First-principles data

tetragonal molybdenum dioxide / DFT-r2SCAN / magnetic moment per formula unit 2.00 μB
weberite-type Gd₃NbO₇ [C222₁] / DFT-r2SCAN (remark: other calculations of this phase find no net moment) / magnetic moment per formula unit 21.00 μB